Calculated properties

| compound | space group | theory | result |
|---|---|---|---|
| triclinic C9H6N2O | P-1 | r²SCAN+rVV10 | average Bader volume of C 10.1 Å³; average Bader volume of H 6.0 Å³; average Bader volume of O 14.0 Å³; average Bader volume of N 23.0 Å³ |
| InGa2Sn2 | P4/mbm | r2SCAN | average Bader volume of In 26.8 Å³; average Bader volume of Ga 20.3 Å³; average Bader volume of Sn 25.9 Å³ |
| Y2Ni5Zn5 | Pmmm | r2SCAN | average Bader volume of Y 15.4 Å³; average Bader volume of Ni 15.1 Å³; average Bader volume of Zn 14.0 Å³ |
| orthorhombic MgAl4 | Immm | r2SCAN | average Bader volume of Mg 6.3 Å³; average Bader volume of Al 19.8 Å³ |
| tetragonal La2Pt4GaP3 | P-4m2 | r2SCAN | average Bader volume of La 20.0 Å³; average Bader volume of Pt 20.5 Å³; average Bader volume of Ga 13.0 Å³; average Bader volume of P 15.9 Å³ |
| monoclinic Cs2KSbBr6 | P2_1/c | r²SCAN+rVV10 | average Bader volume of Cs 40.4 Å³; average Bader volume of K 20.7 Å³; average Bader volume of Sb 20.1 Å³; average Bader volume of Br 43.2 Å³ |
| hexagonal CeRu3Si2 | P6/mmm | r2SCAN | average Bader volume of Ce 19.6 Å³; average Bader volume of Ru 18.4 Å³; average Bader volume of Si 11.4 Å³ |
| NdRhSi3 | I4mm | r2SCAN | average Bader volume of Nd 18.7 Å³; average Bader volume of Rh 21.1 Å³; average Bader volume of Si 16.0 Å³ |
| hexagonal MgTi4SnC2 | P-6m2 | r2SCAN | average Bader volume of Mg 11.5 Å³; average Bader volume of Ti 14.0 Å³; average Bader volume of Sn 25.6 Å³; average Bader volume of C 14.0 Å³ |
| rhombohedral Ni2Fe3V(PO4)6 | R3 | r²SCAN+U | average Bader volume of Ni 10.2 Å³; average Bader volume of Fe 7.4 Å³; average Bader volume of V 6.3 Å³; average Bader volume of P 2.8 Å³; average Bader volume of O 14.8 Å³ |
| tetragonal Sc3Cu2Au | P4/mmm | r2SCAN | average Bader volume of Sc 11.4 Å³; average Bader volume of Cu 22.5 Å³; average Bader volume of Au 27.4 Å³ |
| hexagonal HfMn6GaSn5 | P-6m2 | r2SCAN | average Bader volume of Hf 17.1 Å³; average Bader volume of Mn 13.6 Å³; average Bader volume of Ga 18.5 Å³; average Bader volume of Sn 23.3 Å³ |
| AgMgI3 | P-31m | r²SCAN+rVV10 | average Bader volume of Ag 24.0 Å³; average Bader volume of Mg 6.6 Å³; average Bader volume of I 45.8 Å³ |
| triclinic RbSb2Cl7 | P-1 | r²SCAN+rVV10 | average Bader volume of Rb 28.0 Å³; average Bader volume of Sb 20.5 Å³; average Bader volume of Cl 32.0 Å³ |
| orthorhombic La3IrSi2 | Pnma | r2SCAN | average Bader volume of La 24.7 Å³; average Bader volume of Ir 26.1 Å³; average Bader volume of Si 28.4 Å³ |
| Na4BrCl3 | Pm-3m | r2SCAN | average Bader volume of Na 9.3 Å³; average Bader volume of Br 39.8 Å³; average Bader volume of Cl 36.1 Å³ |